{"formula": "W5Mo4Cr", "sg": "P4/mmm", "xc": "r²SCAN", "L* value": 79, "CIELAB red-green coordinate a*": 0.00, "CIE b*": -2, "C*_ab": 2}
{"formula": "V6Si4O13F2", "sg": "P-1", "xc": "the RPA on the spins' coupling (on r2SCAN+U's orbitals)", "energy of antiparallel relative to parallel spins in the random phase approximation [meV per magnetic atom]": -262}